Calculated properties

pyrophyllite dehydroxylate (Al2Si4O11) was studied in r2SCAN+D4, where its net spin moment equals 0.00 Bohr magnetons per atom.

Within r2SCAN+rVV10, LaYBi [P4/nmm] is found to have a net spin moment of 0.03 Bohr magnetons per atom.

Within DFT (r2SCAN), Ti2PtAl [Immm, #71] is found to have a net spin moment of 0.00 Bohr magnetons per atom.

Pt2AlO6 [Pnnm, #58] was studied in DFT (r2SCAN), where its net spin moment equals 0.11 Bohr magnetons per atom.

BaSrIn [C2/m, #12] was studied in DFT (r2SCAN), where its net spin moment equals 0.00 Bohr magnetons per atom.

Within LDA+SOC, MnPt5 [Cmmm, #65] (-2% (010) biaxial strain) is found to have a net spin moment of 0.72 Bohr magnetons per atom.

manganese tetraborate (MnB4O7) [Cmcm, #63] was studied in r2SCAN+U, where its net spin moment equals 0.00 Bohr magnetons per atom.

MgLa2CoO6 [R-3, #148] was studied in MS2, where its net spin moment equals 0.10 Bohr magnetons per atom.

Within DFT (r2SCAN), Li2UNp2S6 [C2/m, #12] is found to have a net spin moment of 0.91 Bohr magnetons per atom.

Within DFT (r2SCAN), LaY3Mg2 [P4/mmm, #123] is found to have a net spin moment of 0.08 Bohr magnetons per atom.

Within DFT (r2SCAN), FePt3Sb8 [P2/m, #10] is found to have a net spin moment of 0.00 Bohr magnetons per atom.

Within DFT (r2SCAN), VCr3Ga2C2 [P3m1, #156] is found to have a net spin moment of 0.00 Bohr magnetons per atom.

Mn6S3SeTe2 [Cm] was studied in hybrid DFT (HSE06), where its net spin moment equals 2.50 Bohr magnetons per atom.

Within DFT (r2SCAN), Ni2PdPt2 [C2/m, #12] is found to have a net spin moment of 0.58 Bohr magnetons per atom.

Within DFT (r2SCAN), PuRhH5 [Immm, #71] is found to have a net spin moment of 0.73 Bohr magnetons per atom.

Ba3Fe2RhO9 [P63mc, #186] was studied in r2SCAN+U, where its net spin moment equals 0.20 Bohr magnetons per atom.